Be2SiCN4 [I-4, tetragonal] / GGA-PBEsol / unit cell volume (Z = 2) 115.5 Å³ / volume per atom 7.221 Å³
Ni3Ge [Pmmn] / r²SCAN / unit cell volume (Z = 2) 88.16 Å³ / volume per atom 11.02 Å³
RuCuBe2 [P4/mmm] / r²SCAN / unit cell volume (Z = 1) 40.32 Å³ / volume per atom 10.08 Å³
MoGeSi [P4/mmm, tetragonal] / MACE-MPA-0 (machine-learned potential) / volume of the conventional unit cell (6 atoms) 87.36 Å³ / volume per atom 14.56 Å³
SiGeO4 [Cmmm] / GGA-PBEsol / cell volume V (12 atoms) 103.0 Å³
Ru8H [P-1, triclinic] / r²SCAN / volume of the unit cell 671.2 Å³ / number of atoms in the cell 54
Cu2IrO5 [C2/c, monoclinic] / r²SCAN / unit cell volume 1640 Å³ / number of atoms in the cell 160
In4S5 [R-3m, rhombohedral] / r2SCAN+rVV10 / unit cell volume (hexagonal axes) 598.6 Å³ / number of formula units Z 3